Calculations on Lu4Pt4AlGa [#12] with HISS yield a conventional cell volume (20 atoms) of 397.1 Å³.
With r²SCAN, we obtain for Li4Sn3O8 [#166] a cell volume V (hexagonal axes) of 510.3 Å³ and a number of formula units Z of 3.
Calculations on Nb4WCN4 [#156] with GGA-PBEsol yield a unit cell volume (Z = 1) of 105.8 Å³.
With MACE-MPA-0 (machine-learned potential), we obtain for LaNdZr2O7 [#74] a unit cell volume of 636.6 Å³ and a number of atoms in the cell of 44.